Simulation summary

Na3As-type Rb₃Sb by HSE06@PBE → calculated minimum direct energy gap 0.805 eV; vs measured: Rb3Sb (β, Fm-3m): band gap 1.0 eV